First-principles data

r²SCAN+rVV10 gives Cs2B2S3O13 in P21/c, monoclinic a density of 3.37 g/cm3, an energy above the convex hull of competing phases of -12 meV atom⁻¹ and an energy of cohesion of 4.98 eV per atom.
r2SCAN predicts that C6P2O5 in C2, monoclinic has a density of 2.15 g/cm3, an energy above the convex hull of competing phases of 64 meV atom⁻¹ and an energy of cohesion of 6.20 eV per atom.
r2SCAN predicts that Cs4MgBr6 in R-3c has a density of 3.80 g/cm3, an energy above the convex hull of competing phases of 9 meV atom⁻¹ and an energy of cohesion of 3.09 eV per atom.
r²SCAN+rVV10 predicts that TcO(SeO3) in C2/m, monoclinic (nonmagnetic calculation) has a density of 5.58 g/cm3, an energy of cohesion of 4.61 eV per atom and a D(E_F) of 0.237 per eV per atom.